Calculated properties

DFT-PBEsol predicts that orthorhombic ordered GaAs0.8Sb0.2 (Imm2) has a lowest optical phonon at the zone centre (negative if imaginary) of 52.20 cm⁻¹.

DFT-PBEsol predicts that orthorhombic In2S3 (Imm2) has a lowest optical phonon at the zone centre (negative if imaginary) of 38.08 cm⁻¹.

SevenNet-0 (machine-learned potential) predicts that Rb2ZnO2 (I4/mmm) has a lowest optical phonon at the zone centre (negative if imaginary) of 65.59 cm⁻¹.

DFT-PBEsol predicts that tetragonal ordered In0.8Ga0.2As (I-4) has a lowest optical phonon at the zone centre (negative if imaginary) of 60.11 cm⁻¹.

DFT-PBEsol gives tetragonal Y3Rh2Ag (P4/mmm) ((001)-plane biaxial strain: +0.75%) a lowest optical phonon at the zone centre (negative if imaginary) of 58.06 cm⁻¹.

optB88-vdW predicts that cubic ordered Ba0.25Sr0.75O (Pm-3m) ((001)-plane biaxial strain: +2%) has a lowest optical phonon at the zone centre (negative if imaginary) of 73.05 cm⁻¹.

DFT-PBEsol predicts that tetragonal Ir2CoAl3 (P4/mmm) has a lowest optical phonon at the zone centre (negative if imaginary) of 99.63 cm⁻¹.

DFT-r2SCAN predicts that polar orthorhombic HfO2 (Pca21) ([100] axis strained uniaxially by +1%) has a lowest optical phonon at the zone centre (negative if imaginary) of 120.9 cm⁻¹, a mean lattice thermal conductivity at 300 K of 9.937 W/(m K) and a mean lattice thermal conductivity at 300 K with a single isotope of each element of 9.965 W/(m K). In experiments on unstrained HfO2 (monoclinic, P21/c), the thermal conductivity is 1.14 W/(m K).

DFT-HSE06 gives tetragonal Sc3Ni2Zn (P4/mmm) ((100)-plane biaxial strain: -2.4%) a lowest optical phonon at the zone centre (negative if imaginary) of 86.55 cm⁻¹.

DFT-PBEsol predicts that hexagonal Sc2SbBi (P63/mmc) (P = 4 GPa) has a lowest optical phonon at the zone centre (negative if imaginary) of 63.18 cm⁻¹.

r2SCAN+D3(BJ)-ATM gives tetragonal NbSbP2O10 (P4mm) ((001)-plane biaxial strain: +1.6%) a lowest optical phonon at the zone centre (negative if imaginary) of -38.97 cm⁻¹, a mean electronic relative permittivity of 3.752 and a long-wavelength refractive index (mean over directions) of 1.937.

PET-OMat-S+D3(BJ) (machine-learned potential) gives BeZn2S3 (R3m) a lowest optical phonon at the zone centre (negative if imaginary) of 62.54 cm⁻¹, a mean lattice thermal conductivity at 300 K of 21.91 W/(m K), a lattice thermal conductivity across the c axis at 300 K of 23.11 W/(m K), a lattice thermal conductivity along the c axis at 300 K of 19.51 W/(m K) and a mean lattice thermal conductivity at 300 K with a single isotope of each element of 23.16 W/(m K).

DFT-r2SCAN predicts that monoclinic InAl2GaN2Sb2 (Pm) has a lowest optical phonon at the zone centre (negative if imaginary) of 56.02 cm⁻¹.

DFT-PBEsol predicts that HgZn2CdSSe3 (Cm) (+0.75% biaxial strain in the (001) plane) has a lowest optical phonon at the zone centre (negative if imaginary) of 27.56 cm⁻¹.

DFT-PBEsol predicts that triclinic BaCu2GeS3Se (P1) ((100)-plane biaxial strain: -1%) has a lowest optical phonon at the zone centre (negative if imaginary) of 36.56 cm⁻¹.

DFT-r2SCAN gives Ti4CO (P2/m) a lowest optical phonon at the zone centre (negative if imaginary) of 171.9 cm⁻¹.

r2SCAN+D3(BJ) predicts that monoclinic Pt2ZrTiS4Se4 (C2/m) has a lowest optical phonon at the zone centre (negative if imaginary) of -155.0 cm⁻¹.

DFT-PBEsol gives tetragonal LaCoIrGe2 (I-4m2) a lowest optical phonon at the zone centre (negative if imaginary) of 111.7 cm⁻¹.

DFT-r2SCAN predicts that D03 Cu3Al ([111] axis strained uniaxially by +0.75%) has a lowest optical phonon at the zone centre (negative if imaginary) of 158.2 cm⁻¹.

optB88-vdW predicts that 1T-SnSe2 (P-3m1) (sheared by +2.25% between the [11-20] and [0001] axes) has a lowest optical phonon at the zone centre (negative if imaginary) of 116.2 cm⁻¹.

MACE-MPA-0 (machine-learned potential) predicts that Li2TlAsS4 (I-42m) has a lowest optical phonon at the zone centre (negative if imaginary) of 39.74 cm⁻¹.

PET-MAD-S 1.6+D3(BJ) (machine-learned potential) predicts that orthorhombic CTe2 (Pbcn) (P = 1 GPa) (remark: doubtful: it relaxed to a cell whose proportions differ from the given one's by over 8%) has a lowest optical phonon at the zone centre (negative if imaginary) of -32.50 cm⁻¹.

DFT-HSE06 predicts that MgPt2In (P4/mmm) has a lowest optical phonon at the zone centre (negative if imaginary) of 90.29 cm⁻¹.

DFT-PBEsol gives SrMnIrP2 (I-4m2) a lowest optical phonon at the zone centre (negative if imaginary) of 102.8 cm⁻¹.

DFT-PBEsol gives tetragonal Cd2GeSiAs4 (I-4) (P = 3 GPa) a lowest optical phonon at the zone centre (negative if imaginary) of 35.50 cm⁻¹.

DFT-r2SCAN predicts that orthorhombic K2PtS2 (Immm) has a lowest optical phonon at the zone centre (negative if imaginary) of 90.22 cm⁻¹, a mean electronic relative permittivity of 4.968 and a long-wavelength refractive index (mean over directions) of 2.229.

DFT-PBEsol predicts that orthorhombic Hf3TaC4 (Cmmm) has a lowest optical phonon at the zone centre (negative if imaginary) of 123.0 cm⁻¹, an electron-phonon coupling constant λ of 0.358 and an electrons' mean free path at 300 K of 11.17 nm.

DFT-r2SCAN gives cubic HgTe (F-43m) ([110] axis strained uniaxially by -1.5%) a lowest optical phonon at the zone centre (negative if imaginary) of 101.2 cm⁻¹.

DFT-r2SCAN predicts that YAlO3 (P21/m) has a lowest optical phonon at the zone centre (negative if imaginary) of 92.42 cm⁻¹.

DFT-PBEsol predicts that Ta5Pt2 (I4/mmm) has a lowest optical phonon at the zone centre (negative if imaginary) of 67.31 cm⁻¹.

DFT-r2SCAN predicts that MnGaO3 (P63/mmc) has a lowest optical phonon at the zone centre (negative if imaginary) of 46.86 cm⁻¹.

SevenNet-l3i5 (machine-learned potential) predicts that rhombohedral LiNaPb2Cl6 (R3) has a lowest optical phonon at the zone centre (negative if imaginary) of 47.19 cm⁻¹.